Computed values

* Ba1 Cu1 Ga1 Ni1 (space group R3m, rhombohedral): GAM unit-cell volume (hexagonal axes) 286.6 Å³, number of atoms in the cell 12
* Ir1 N2 Rh1 Sr2 (space group Pmmm, orthorhombic): MACE-MPA-0 (machine-learned potential) unit-cell volume (6 atoms) 111.4 Å³
* vacancy-ordered double perovskite rubidium hexachlorostannate (space group Fm3̄m, cubic): PBEsol unit-cell volume 1021 Å³, number of atoms in the cell 36
* Al1 Ga5 N5 P1 (space group P1, triclinic): HSE06 unit-cell volume (Z = 1) 149.7 Å³
* In4NAs3 (space group Amm2): HSE03 unit-cell volume (Z = 2) 397.9 Å³
* Mo1 Ru1 V6 (space group Amm2, orthorhombic): r²SCAN unit-cell volume (Z = 2) 215.7 Å³
* C₅H₄O₃ (space group P2₁2₁2₁, orthorhombic): r2SCAN+rVV10 unit-cell volume 465.1 Å³, number of atoms in the cell 48
* Th3Rh3AlGa2 (space group Amm2): r²SCAN unit-cell volume (Z = 2) 366.7 Å³
* PtPb (space group P63/mmc): PET-MAD-S 1.6 (machine-learned potential) unit-cell volume (4 atoms) 89.98 Å³, volume per atom 22.49 Å³
* As1 Ga1 In2 Sb2 (space group P3m1, trigonal): MACE-MPA-0 (machine-learned potential) unit-cell volume 192.9 Å³, number of formula units Z 1
* ZrCu2Zn (space group Fm-3m): optB88-vdW unit-cell volume (16 atoms) 239.8 Å³
* As1 C2 Cd1 Nb4 (space group P6̄m2, hexagonal): BEEF-vdW unit-cell volume (8 atoms) 122.6 Å³
* Gd1 Mg1 Rb1 Se3 (space group Cmcm, orthorhombic): r2SCAN+rVV10 unit-cell volume 714.0 Å³, number of formula units Z 4
* Pt2TeSe4 (space group Fd-3m): r2SCAN+rVV10 unit-cell volume 1380 Å³, number of atoms in the cell 56, volume per atom 24.65 Å³
* fcc copper: GFN1-xTB (tight binding) unit-cell volume (4 atoms) 55.84 Å³
* β'-Mo₉O₂₆: r²SCAN unit-cell volume (70 atoms) 1002 Å³
* Ge2 Hf3 N4 Nb2 (space group P6̄m2, hexagonal): r²SCAN unit-cell volume 146.1 Å³, number of formula units Z 1
* Ni2 Si1 Sr2 (space group R3̄m, rhombohedral): r2SCAN+rVV10 unit-cell volume (hexagonal axes, Z = 3) 375.8 Å³
* CuBC₄N₄ (copper(I) tetracyanoborate) (space group P4̄3m, cubic): LAK unit-cell volume (Z = 1) 159.3 Å³
* Cd1 Se1 Sn1 Te1 (space group R3m, rhombohedral): LDA unit-cell volume (hexagonal axes, Z = 3) 312.6 Å³
* NaHS (space group Pmc21): PET-OMAD-S (machine-learned potential) unit-cell volume (Z = 4) 258.8 Å³, volume per atom 21.57 Å³
* NaLi3Cl4 (space group Pm-3m): PBE0 unit-cell volume 147.0 Å³, number of formula units Z 1
* rock-salt calcium telluride: MS2 unit-cell volume (Z = 4) 259.4 Å³
* C1 N2 Sn1 (space group Ima2, orthorhombic): PBEsol unit-cell volume (16 atoms) 167.6 Å³
* Rb2SiF6 (space group P-3m1): r²SCAN unit-cell volume 134.6 Å³, number of atoms in the cell 9, volume per atom 14.96 Å³
* Zr5Ge2Te4 (space group R-3m): PBE unit-cell volume (hexagonal axes, 33 atoms) 818.7 Å³
* Pt3 Se8 (space group R3̄, rhombohedral): SevenNet-0 (machine-learned potential) unit-cell volume (hexagonal axes, 33 atoms) 695.9 Å³
* O2 Sn1 Zn1 (space group I4₁/amd, tetragonal): r²SCAN unit-cell volume 213.8 Å³, number of atoms in the cell 16, volume per atom 13.36 Å³
* ordered LuScS₂Br₁.₅Cl₀.₅ (space group Fmm2, orthorhombic): HSE06+D3 unit-cell volume 1304 Å³, number of atoms in the cell 48
* Ag1 Lu1 Se2 (space group P2₁2₁2₁, orthorhombic): r2SCAN+D4 unit-cell volume (Z = 4) 377.9 Å³, volume per atom 23.62 Å³
* ordered TlTe₀.₁₂₅S₀.₃₇₅Se₀.₅ (space group P3m1, trigonal): LDA unit-cell volume 476.7 Å³, number of atoms in the cell 16
* Nb1 Si8 Ti3 (space group Cm, monoclinic): r²SCAN unit-cell volume 344.2 Å³, number of atoms in the cell 24